{"compound": "Cd₀.₁Mg₀.₉CN₂", "space_group": "R3̄m", "system": "disordered solid solution", "method": "HSE06", "E_c(k ≈ (0.46, 0, 0.84)) − E_VBM [eV]": 4.84}